Simulation summary

* crystalline MoPd on amorphous HfO2 with 7 O/nm² between them: r2SCAN (remark: a learned potential made the glass; this method failed its lab check) effective work function 5.415 eV
* crystalline MoWN2 on an a-Al2O3 substrate, with 2 O/nm² at the interface: r2SCAN (remark: a learned potential made the glass; this method failed its lab check) effective work function 4.450 eV
* CaZr on an a-HfSiO4 substrate: r2SCAN (remark: a learned potential made the glass; this method failed a lab check: effective work function on HfO₂) effective work function 3.76 eV
* crystalline W3Ir on an a-HfO2 substrate: r2SCAN (remark: a learned potential made the glass; this method failed its lab check) effective work function 4.231 eV
* largely disordered HfLu on an a-HfO2 substrate: r2SCAN (remark: a learned potential made the glass; this method failed its lab check) effective work function 3.425 eV
* GaHf on an a-HfO2 substrate: r2SCAN (remark: a learned potential made the glass; this method failed a lab check: effective work function on HfO₂) effective work function 3.682 eV
* crystalline Zr3MoC4 on an a-Al2O3 substrate, with 4.5 O/nm² at the interface: r2SCAN (remark: a learned potential made the glass; this method failed its lab check) effective work function 3.886 eV
* crystalline Rh on an a-HfO2 substrate, with 7 O/nm² at the interface: r2SCAN (remark: a learned potential made the glass; this method failed its lab check) effective work function 5.847 eV
* MgSi on an a-HfO2 substrate: r2SCAN (remark: a learned potential made the glass; this method failed a lab check: effective work function on HfO₂) effective work function 3.44 eV
* crystalline PdTa on amorphous Al2O3 with 7 O/nm² between them: r2SCAN (remark: a learned potential made the glass; this method failed its lab check) effective work function 5.165 eV
* crystalline IrTi on an a-Al2O3 substrate, with 2 O/nm² at the interface: r2SCAN (remark: a learned potential made the glass; this method failed its lab check) effective work function 4.546 eV
* Co3Os on an a-HfSiO4 substrate: r2SCAN (remark: a learned potential made the glass; this method failed a lab check: effective work function on HfO₂) effective work function 4.476 eV
* crystalline W3Mo on an a-HfO2 substrate, with 2 O/nm² at the interface: r2SCAN (remark: a learned potential made the glass; this method failed its lab check) effective work function 3.973 eV
* crystalline IrTc on an a-Al2O3 substrate, with 4.5 O/nm² at the interface: r2SCAN (remark: a learned potential made the glass; this method failed its lab check) effective work function 5.385 eV
* Al3Os on amorphous HfO2: r2SCAN (remark: a learned potential made the glass; this method failed a lab check: effective work function on HfO₂) effective work function 3.541 eV
* largely disordered AuTi on an a-HfSiO4 substrate, with 7 O/nm² at the interface: r2SCAN (remark: a learned potential made the glass; this method failed its lab check) effective work function 4.624 eV
* Hf3Rh on an a-HfO2 substrate: r2SCAN (remark: a learned potential made the glass; this method failed a lab check: effective work function on HfO₂) effective work function 3.43 eV
* crystalline Mo on an a-ZrO2 substrate, with 4.5 O/nm² at the interface: r2SCAN (remark: a learned potential made the glass; this method failed its lab check) effective work function 4.212 eV
* PtW on an a-HfO2 substrate: r2SCAN (remark: a learned potential made the glass; this method failed a lab check: effective work function on HfO₂) effective work function 4.34 eV
* Pb3Tc on amorphous HfO2: r2SCAN (remark: a learned potential made the glass; this method failed a lab check: effective work function on HfO₂) effective work function 4.094 eV
* Ni3Sc on an a-HfO2 substrate: r2SCAN (remark: a learned potential made the glass; this method failed a lab check: effective work function on HfO₂) effective work function 3.868 eV